Calculated properties

r2SCAN+U predicts that triclinic FeVP₂O₈F₂ in P1̄ (temperature: 600 K) has an ω at 50% κ_ph accumulation (100 nm grains) of 88 cm⁻¹ and an ω at 90% κ_ph accumulation (100 nm grains) of 459 cm⁻¹.

r2SCAN+rVV10 gives Ba2GaSbN in P21/m a hyperbolic bandwidth of 0.33 eV and a mean interband ε″ (800–2500 nm) of 5.2.

HSE predicts that trigonal RhAlPtO₆ in P3̄1c has a calculated energy band gap of 0.00 eV.

r2SCAN + SOC predicts that MgNbO3F in C2/m has a spin splitting of the valence band of 0.00 meV, a coefficient α of the SOC-induced valence-band spin splitting of 0.00 eV Å, a conduction-band spin splitting of 0.00 meV and a conduction-band spin-splitting constant α of 0.00 eV Å.

r2SCAN+U gives orthorhombic CrSnO₄B in Pnma (temperature: 300 K) a frequency at which the normalised accumulated lattice thermal conductivity reaches 50% of 53 cm⁻¹ and a frequency at which the normalised accumulated lattice thermal conductivity reaches 90% of 145 cm⁻¹.

r²SCAN gives HfTaFe2 in P4/mmm a (ρλ)_max (worst transport axis) of 13.3 ×10⁻¹⁶ Ω m².

HSE06 + SOC predicts that holes in Sr3In5 in Cmcm has a Seebeck coefficient at 600 K and a carrier concentration of 1e+18 cm⁻³ of 12 μV/K, a Seebeck coefficient at 600 K and a carrier concentration of 1e+19 cm⁻³ of 12 μV/K, a Seebeck coefficient at 600 K and a carrier concentration of 1e+20 cm⁻³ of 11 μV/K and a Seebeck coefficient at 600 K and a carrier concentration of 1e+21 cm⁻³ of 8 μV/K.

Boltzmann transport in two models of scattering (r2SCAN's bands fitted to HSE06's, with spin-orbit coupling) gives orthorhombic ordered Sn₀.₇₅Ge₀.₂₅ in Pmn2₁ (temperature: 300, bands: hse06, doping: 18) a two-signed thermoelectric power at T = 300 K of 0.0 μV/K.

MACE-MPA-0 (machine-learned potential) gives orthorhombic ordered Co₂Si₀.₅Ge₀.₅ in Imma a lowest zone-center optical phonon frequency (negative if imaginary) of 65.31 cm⁻¹.

r²SCAN gives tetragonal Ga₂Pd₃Mg in P4/mmm an absorptive part of the interband relative permittivity at 0.5 eV of 48, an absorptive part of the interband relative permittivity at 0.75 eV of 36, an absorptive part of the interband relative permittivity at 1 eV of 26, an absorptive part of the interband relative permittivity at 1.25 eV of 11, an absorptive part of the interband relative permittivity at 1.5 eV of 6.2 and an absorptive part of the interband relative permittivity at 2 eV of 4.4.

r²SCAN predicts that trigonal ordered MgZr₁.₅Ti₀.₅C in P3m1 has a logarithmic volume derivative of the magnetic moment of -6.95 and a bulk modulus −V(∂P/∂V) of 91.3 GPa.

r²SCAN gives tetragonal InPt₁₂Mg₃ in P4/mmm an electronic density of states at the Fermi level N(E_F) of 0.86 per eV per atom.

r²SCAN gives Li3Si9B36C in R3m a mean atomic volume of 9.8 Å3/atom.

r2SCAN+rVV10 predicts that Si₃Ge (112) [P4̄m2] [diamond structure (110)] covered by TaB₂ (0001) [P6/mmm] has a minimum interfacial distance of 2.53 Å and an interfacial dipole of 0.18 eV.

r²SCAN predicts that the (103̄) monoclinic Sc₃YO₆ surface in P2₁/m has a surface energy of 1.45 J/m².

r2SCAN+rVV10 predicts that triclinic C₁₄H₁₄N₂NiO₅S₂ in P1̄ has an electron DOS mass m_de of 12 mₑ, a N_c at 300 K of 9.9e+20 cm^-3, a spacing of the two lowest conduction bands in the spin channel of the CBM of 0.02 eV, a valence-band density-of-states effective mass of 15 mₑ, a 300 K effective density of valence-band states N_V of 1.4e+21 cm^-3 and a VB1–VB2 splitting in the spin channel of the VBM of 0.28 eV.